Calculated properties

We ran DFT-r2SCAN on Sc5As4Te [No. 166] and found that its conventional cell volume (hexagonal axes) is 643.8 Å³, its number of formula units Z is 3 and its volume per atom is 21.46 Å³.
When C4N5Se3 [No. 2] is calculated with r2SCAN+rVV10, the unit cell volume (24 atoms) is 344.7 Å³ and the volume per atom is 14.36 Å³.
We ran HSE03 on Sn3Si4Ge2C3 [No. 8] and found that its cell volume (Z = 2) is 442.5 Å³ and its volume per atom is 18.44 Å³.
We ran MACE-MPA-0 (machine-learned potential) on SnGe4Se3Te2 [No. 107] and found that its unit-cell volume is 522.8 Å³ and its number of formula units Z is 2.
We ran PET-MAD-S 1.6 (machine-learned potential) on TaWNb2 [No. 225] and found that its conventional cell volume is 280.2 Å³, its number of atoms in the cell is 16 and its volume per atom is 17.51 Å³.
We ran DFT-PBEsol on Mg4SnSiO8 [No. 156] and found that its unit cell volume is 158.6 Å³ and its number of formula units Z is 1.
When LuPo [No. 194] is calculated with DFT-HSE06, the conventional cell volume is 121.8 Å³ and the number of atoms in the cell is 4.
We ran DFT-PBEsol on CaFePtSi2 [No. 119] and found that its cell volume is 157.9 Å³ and its number of formula units Z is 2.
When LaCuOTe [P4/nmm] is calculated with DFT-HSE06, the volume of the unit cell is 164.6 Å³, the number of formula units Z is 2 and the volume per atom is 20.57 Å³.
We ran DFT-PBE on MgO [Fm-3m] and found that its volume of the unit cell is 78.48 Å³ and its number of atoms in the cell is 8.
We ran r2SCAN+D3(BJ) on CsRb2AuF4 [No. 44] and found that its unit cell volume is 344.2 Å³ and its number of atoms in the cell is 16.
When AlHfTaO6 [P42nm] is calculated with DFT-r2SCAN, the unit-cell volume is 197.6 Å³ and the number of atoms in the cell is 18.
We ran MS0 on Hf2Ir2Co2ZnIn [P-4m2] and found that its conventional cell volume is 122.2 Å³ and its number of atoms in the cell is 8.
We ran DFT-PBEsol on V3NbN4 [Pm-3m] and found that its volume of the unit cell (Z = 1) is 72.54 Å³.
We ran MS-PBEl on Cu2CdSiS2Te2 [No. 5] and found that its unit cell volume is 373.6 Å³ and its number of atoms in the cell is 16.
When VP [No. 109] is calculated with optPBE-vdW, the unit-cell volume (Z = 4) is 108.2 Å³ and the volume per atom is 13.53 Å³.